Calculated properties

r2SCAN+rVV10 run on TaSe (space group R-3m) finished: energy above the ground-state hull = 62 meV/atom, cohesive energy per atom = 6.21 eV atom⁻¹, Fermi-level density of states = 0.34 per eV per atom, band-structure Sommerfeld coefficient γ_band = 1.60 mJ/(mol K²), crystal density = 10.27 g/cm3, formation energy with SOC = -0.695 eV atom⁻¹
r²SCAN run on hexagonal HfZrCTe (space group P-6m2, #187) finished: energy above the ground-state hull = 65 meV/atom, cohesive energy per atom = 6.48 eV atom⁻¹, Fermi-level density of states = 0.19 per eV per atom, band-structure Sommerfeld coefficient γ_band = 1.84 mJ/(mol K²), crystal density = 9.49 g/cm3, formation energy with SOC = -0.993 eV atom⁻¹
r²SCAN run on orthorhombic La6In5Sb (space group Immm, #71) finished: energy above the ground-state hull = 83 meV/atom, cohesive energy per atom = 3.90 eV atom⁻¹, Fermi-level density of states = 0.71 per eV per atom, band-structure Sommerfeld coefficient γ_band = 19.9 mJ/(mol K²), crystal density = 6.90 g/cm3, formation energy with SOC = -0.728 eV atom⁻¹
r²SCAN run on tetragonal SrYIn (space group I4/mmm, #139) finished: energy above the ground-state hull = 63 meV/atom, cohesive energy per atom = 3.19 eV atom⁻¹, Fermi-level density of states = 0.24 per eV per atom, band-structure Sommerfeld coefficient γ_band = 1.68 mJ/(mol K²), crystal density = 4.50 g/cm3
r²SCAN run on Co2PtSb6 (space group P-31m) finished: energy above the ground-state hull = 95 meV/atom, cohesive energy per atom = 3.54 eV atom⁻¹, Fermi-level density of states = 0.48 per eV per atom, band-structure Sommerfeld coefficient γ_band = 10.26 mJ/(mol K²), crystal density = 8.89 g/cm3, formation energy with SOC = -0.160 eV atom⁻¹
r²SCAN run on triclinic Sc3MgZr4 (space group P-1, #2) finished: energy above the ground-state hull = 78 meV/atom, cohesive energy per atom = 4.52 eV atom⁻¹, Fermi-level density of states = 1.07 per eV per atom, band-structure Sommerfeld coefficient γ_band = 20.24 mJ/(mol K²), crystal density = 4.58 g/cm3
r²SCAN run on tetragonal ordered Mg0.5Zn0.5Pt (space group P4/mmm, #123) finished: energy above the ground-state hull = 5 meV/atom, cohesive energy per atom = 4.41 eV atom⁻¹, Fermi-level density of states = 0.22 per eV per atom, band-structure Sommerfeld coefficient γ_band = 1.02 mJ/(mol K²), crystal density = 13.46 g/cm3, formation energy with SOC = -0.739 eV atom⁻¹
r2SCAN+U run on monoclinic Bi2MnF11 (space group C2/c, #15) finished: energy above the ground-state hull = 34 meV/atom, Fermi-level density of states = 0.12 per eV per atom, band-structure Sommerfeld coefficient γ_band = 3.8 mJ/(mol K²), crystal density = 5.52 g/cm3, formation energy with SOC = -2.293 eV atom⁻¹
r2SCAN+rVV10 run on monoclinic TlAg2RuBr8 (space group P2/m, #10) finished: energy above the ground-state hull = 1 meV/atom, cohesive energy per atom = 2.75 eV atom⁻¹, Fermi-level density of states = 0.27 per eV per atom, band-structure Sommerfeld coefficient γ_band = 7.6 mJ/(mol K²), crystal density = 5.83 g/cm3, formation energy with SOC = -0.472 eV atom⁻¹
r²SCAN run on monoclinic Mg13Rh (space group C2/m, #12) finished: energy above the ground-state hull = 7 meV/atom, cohesive energy per atom = 2.09 eV atom⁻¹, Fermi-level density of states = 0.30 per eV per atom, band-structure Sommerfeld coefficient γ_band = 9.9 mJ/(mol K²), crystal density = 2.35 g/cm3
r²SCAN run on tetragonal CoNi2Pt9 (space group P4/mmm, #123) finished: energy above the ground-state hull = 10 meV/atom, cohesive energy per atom = 5.53 eV atom⁻¹, Fermi-level density of states = 1.21 per eV per atom, band-structure Sommerfeld coefficient γ_band = 34.2 mJ/(mol K²), crystal density = 18.62 g/cm3, formation energy with SOC = -0.091 eV atom⁻¹
r²SCAN run on monoclinic Y2Pt2Ga (space group C2/c, #15) finished: energy above the ground-state hull = 66 meV/atom, cohesive energy per atom = 5.68 eV atom⁻¹, Fermi-level density of states = 0.57 per eV per atom, band-structure Sommerfeld coefficient γ_band = 6.70 mJ/(mol K²), crystal density = 10.31 g/cm3, formation energy with SOC = -1.182 eV atom⁻¹